Calculated properties

Dy3GaTe2 in Immm was studied in r²SCAN, where its MFP below which phonons contribute 50% of κ_lat at 300 K (r²SCAN, BTE) equals 35.1 nm and its 4-phonon to total scattering rate ratio τ_4ph⁻¹/τ_tot⁻¹ for heat-carrying modes at 300 K (r2SCAN) equals 10.8 %.
Hg2Ge2AsP3 in C2 was studied in r²SCAN, where its MFP below which phonons contribute 50% of κ_lat at 300 K (r²SCAN, BTE) equals 48.3 nm and its relative weight of four-phonon processes in the scattering of heat-conducting phonons at 300 K (r2SCAN Boltzmann transport) equals 21.4 %.